r²SCAN gives Pm3SmO6 in R-3 a unit cell volume (hexagonal axes, 60 atoms) of 1003 Å³.
SevenNet-l3i5 (machine-learned potential) predicts that Lu₂NO in Imma, orthorhombic has a unit cell volume (32 atoms) of 414.3 Å³.
GGA-PBEsol predicts that TiNbN2 in C2/m has a unit cell volume of 237.9 Å³ and a number of atoms in the cell of 24.
r²SCAN gives LaPdSn3 in Cmmm a unit cell volume (Z = 4) of 519.4 Å³.
r2SCAN+U gives Mn₄SiO₁₀ in P4₂/m, tetragonal a unit cell volume of 268.2 Å³, a number of atoms in the cell of 30 and a volume per atom of 8.940 Å³.
rev-vdW-DF2 predicts that BiCl5 in P63/mmc has a unit cell volume (Z = 2) of 381.6 Å³.
r²SCAN predicts that ScPtB₂ in Pnma, orthorhombic has a unit cell volume of 189.6 Å³ and a number of atoms in the cell of 16.
rev-vdW-DF2 predicts that In4S4TeSe in P1 has a unit cell volume (10 atoms) of 252.0 Å³ and a volume per atom of 25.20 Å³.
HSEsol predicts that LaPt in Cmcm, orthorhombic has a unit cell volume (Z = 4) of 196.6 Å³.
r2SCANh predicts that α-Bi2O3 in P21/c has a unit cell volume of 333.4 Å³ and a number of formula units Z of 4.
GGA-PBE predicts that ZrSe₂ in P2₁/c, monoclinic has a unit cell volume (12 atoms) of 289.1 Å³.
HSE06 gives Na₄MgWN₄ in I222, orthorhombic a unit cell volume (20 atoms) of 299.4 Å³.